First-principles data

crystal, symmetry, theory, result
Cu3MgCr4O12, "Im-3, #204", r²SCAN+U, ΔE_hull 109 meV/atom; DOS(EF) 0.51 per eV per atom; band value of the electronic specific heat coefficient 24.2 mJ/(mol K²); D_calc 5.47 g cm⁻³
Sr2Pd4GeBi3, P-4m2, r²SCAN, ΔE_hull 68 meV/atom; atomisation energy per atom 3.68 eV atom⁻¹; DOS(EF) 0.52 per eV per atom; band value of the electronic specific heat coefficient 12.2 mJ/(mol K²); D_calc 8.94 g cm⁻³; E_form (SOC) -0.574 eV atom⁻¹
MgMnSn, P4/nmm, r²SCAN, ΔE_hull 0.0 meV/atom; atomisation energy per atom 2.90 eV atom⁻¹; DOS(EF) 0.35 per eV per atom; band value of the electronic specific heat coefficient 2.49 mJ/(mol K²); D_calc 5.23 g cm⁻³; E_form (SOC) -0.167 eV atom⁻¹
Ca3La2Ru2, "C2/m, #12", r²SCAN, ΔE_hull 49 meV/atom; atomisation energy per atom 3.94 eV atom⁻¹; DOS(EF) 0.65 per eV per atom; band value of the electronic specific heat coefficient 10.71 mJ/(mol K²); D_calc 4.73 g cm⁻³